Computed values

crystal, symmetry, system, method, remark, result
Si₂CGe, "P6₃mc, hexagonal", -2.25% (0001) biaxial strain, DFT-r2SCAN, -, strain normal to the (0001) plane 0.953 %
monoclinic InNbO₄(010) covered by cubic Ag(111), -, -, r²SCAN+rVV10, this method failed a lab check: work of separation, work of separation 1.02 J/m²
CuBS₂, "P2₁, monoclinic", under uniaxial strain of +0.75% in the [001] direction, DFT-r2SCAN, doubtful: two programs disagree under PBEsol, hole mass (harmonic mean over directions) 1.521 m_e
Pb₅Ge₃O₁₁, "P3, trigonal", -, rev-vdW-DF2, -, energy of formation -1.52 eV/atom